DFT results

When Cu3Sn2Sb (P4/mmm) is calculated with OFR2, the unit-cell volume (6 atoms) is 109.3 Å³. When Mn3MoO6 (R3) is calculated with r2SCAN, the cell volume (hexagonal axes, 30 atoms) is 331.8 Å³. When hafnium oxysulfide (HfOS) (P2₁3, No. 198) is calculated with rev-vdW-DF2, the conventional cell volume is 183.0 Å³, the number of atoms in the cell is 12 and the volume per atom is 15.25 Å³. We ran r2SCAN+SOC on InAlB₂P₄ (Pmm2, No. 25) and found that its unit cell volume is 134.7 Å³ and its number of formula units Z is 1. When Ca₆SiN₂Se (P4/mmm, No. 123) is calculated with HSE06, the cell volume V is 217.3 Å³ and the number of formula units Z is 1. We ran r2SCAN on Ca5Au2Sn (I4/mcm) and found that its conventional cell volume (32 atoms) is 932.5 Å³ and its volume per atom is 29.14 Å³. We ran PET-OMAD-S (machine-learned potential) on CaLaCd2 (Fm-3m) and found that its volume of the conventional unit cell is 451.0 Å³ and its number of atoms in the cell is 16. We ran optB88-vdW on carbon tetrabromide (CBr₄) (Cmc2₁, No. 36) and found that its cell volume is 540.9 Å³, its number of formula units Z is 4 and its volume per atom is 27.05 Å³. We ran r2SCANh on Cu₈GeS₆ (Pna2₁, No. 33) and found that its unit cell volume is 979.8 Å³, its number of formula units Z is 4 and its volume per atom is 16.33 Å³. When Sc₅Ga₃ (P6₃/mcm, No. 193) is calculated with PBE, the unit cell volume is 338.7 Å³, the number of atoms in the cell is 16 and the volume per atom is 21.17 Å³. We ran PBEsol+D3 on 2H-CuAlO2 (P63/mmc) and found that its cell volume is 78.31 Å³, its number of formula units Z is 2 and its volume per atom is 9.789 Å³. We ran PBEsol on antifluorite lithium selenide and found that its cell volume V (Z = 4) is 210.1 Å³. When tin tetrachloride (SnCl₄) (I4/mmm, No. 139) is calculated with PBE+D3(BJ), the unit-cell volume is 270.4 Å³, the number of atoms in the cell is 10 and the volume per atom is 27.04 Å³. We ran PBEsol on PtPdNi₂Si₄ (Pm, No. 6) and found that its volume of the unit cell is 106.8 Å³, its number of formula units Z is 1 and its volume per atom is 13.35 Å³. When Al₈As₇N (F4̄3m, No. 216) is calculated with PET-OMat-S (machine-learned potential), the volume of the unit cell is 1375 Å³ and the number of formula units Z is 4. We ran LDA on CdSnGeO2Br2 (Cm) and found that its cell volume V (Z = 2) is 286.7 Å³ and its volume per atom is 20.48 Å³. We ran r2SCAN+rVV10 on Ca₂SnS₄ (Ama2, No. 40) and found that its volume of the conventional unit cell is 676.8 Å³ and its number of formula units Z is 4. When TiNb₄Te₂S₆ (P6₃/mmc, No. 194) is calculated with PBEsol, the unit cell volume (26 atoms) is 483.9 Å³. We ran r2SCAN on otavite (cadmium carbonate) (R3̄c, No. 167) and found that its volume of the conventional unit cell (hexagonal axes, 30 atoms) is 347.4 Å³. When Ta₃TiC₂Pb₂ (P3m1, No. 156) is calculated with HSEsol, the cell volume V (Z = 1) is 125.2 Å³. We ran r2SCAN on KFeCr₂Se₄ (R3̄m, No. 166) and found that its unit cell volume (hexagonal axes, 24 atoms) is 493.2 Å³. We ran PBEsol on face-centered cubic platinum and found that its cell volume (4 atoms) is 60.22 Å³ and its volume per atom is 15.05 Å³. We ran r2SCAN on SnGeSi₆ (R3m, No. 160) and found that its conventional cell volume (hexagonal axes) is 528.8 Å³ and its number of atoms in the cell is 24. We ran r2SCAN on CrNi₁₂Sb₃ (P4/mmm, No. 123) and found that its cell volume V is 195.0 Å³ and its number of atoms in the cell is 16.